- MoAg4 (I4/mmm): r²SCAN mass density 10.49 g cm⁻³, average nearest-neighbor distance 2.764 angstrom, lattice parameter a 2.764 angstrom, c-axis length 21.86 angstrom, avg. NN distance at the Ag site (12 neighbors) 2.877 angstrom
- Na2Au2P2S6 (C2): r2SCAN shifted to the HSE06 gap E_onset (direct absorption, α = 1/μm) 2.81 eV, theoretical absorption threshold measured from the band-gap energy 0.10 eV, E_onset (direct absorption, α = 10/μm) 3.22 eV, α at 589 nm (direct transitions only) 0.00 per μm, ideal solar cell efficiency for a 0.5 μm thick absorber with direct absorption only 6.6 %
- TiNbSi2As2 (P4mm): HSE06 min. optical phonon freq. at Γ (imag. as negative) 118.8 cm^-1
- NiPd4Cu (P4/mmm): r²SCAN Js 0.26 T, spin polarization at EF -49 %
- Ti6MoFe (Fmmm): PBEsol density of electronic states g(E) within roughly 0.4 eV on either side of the Fermi level 1.403 states/eV per atom
- LiTlYBr5 (C2/c): r2SCAN+rVV10 yttrium electric field gradient (Vzz) 2.60 ×10²¹ V/m², Y-site field-gradient asymmetry parameter 0.73
- ZrSnTe4 (Cmc21), 119Sn Mössbauer spectrum: r2SCAN+rVV10 Sn Mössbauer isomer shift with respect to CaSnO3 or SnO2 2.49 mm/s, electric quadrupole splitting at the tin nucleus 1.65 mm/s, tin electric field gradient (Vzz) -19.6 ×10²¹ V/m², Sn-site field-gradient asymmetry parameter 0.32
- Y3MgAl8 (P3m1): r²SCAN ε2 at 0.5 eV excluding the intraband (Drude) term 109, ε2 at 0.75 eV excluding the intraband (Drude) term 63, ε2 at 1 eV excluding the intraband (Drude) term 39, ε2 at 1.25 eV excluding the intraband (Drude) term 32, ε2 at 1.5 eV excluding the intraband (Drude) term 27, ε2 at 2 eV excluding the intraband (Drude) term 29
- Y3ScAl4 (P4/mmm): r²SCAN bulk modulus 69 GPa
- Sc3Pt3Al2 (P63/mcm): r²SCAN Al quadrupolar coupling magnitude 0.496 MHz, frequency of the uppermost Al NQR line 0.149 MHz
- LaAu8Bi3 (R3m): r²SCAN La 5d partial density of states at the Fermi level per eV per La atom 0.47, La 4f partial density of states at the Fermi level per eV per La atom 0.045, Au 5d partial density of states at the Fermi level per eV per Au atom 0.051, Bi 6s partial density of states at the Fermi level per eV per Bi atom 0.014, Bi 6p partial density of states at the Fermi level per eV per Bi atom 0.38
- Ca8As5H (I-4): r2SCAN+rVV10 shifted to the HSE06 gap theoretical absorption threshold measured from the band-gap energy 0.30 eV, E_onset (direct absorption, α = 10/μm) 2.62 eV, α at 589 nm (direct transitions only) 0.00 per μm, ideal solar cell efficiency for a 0.5 μm thick absorber with direct absorption only 14.4 %